{"formula": "Ta7C", "sg": "C2/m", "xc": "r²SCAN", "formation energy [eV/atom]": -0.18}
{"formula": "Sn6Rh4La", "sg": "I-42m", "xc": "r²SCAN", "formation energy [eV/atom]": -0.63}